First-principles data

Ti3Co9Si16B2O50 (space group P1) by r²SCAN+U+rVV10 → exfoliation energy 4.3 meV/Å²
C2H6NaO3PSe (space group P21/c) by r²SCAN+rVV10 → exfoliation energy 14.1 meV/Å², exfoliation energy 15 meV/atom, layer ionisation energy 5.20 eV, layer electron affinity 0.86 eV, layer thickness between outermost nuclei 10.71 Å
Nb5V3S20 (space group Cm) by r²SCAN+rVV10 → exfoliation energy 23.8 meV/Å², exfoliation energy 57 meV/atom, layer step in vacuum level 0.10 eV, layer thickness between outermost nuclei 7.27 Å
C10H10CaO8S2 (space group P-1) by r²SCAN+rVV10 → exfoliation energy 19.4 meV/Å², exfoliation energy 37 meV/atom, exfoliation energy without relaxing the layer 38.8 meV/Å², layer ionisation energy 6.12 eV, layer electron affinity 2.99 eV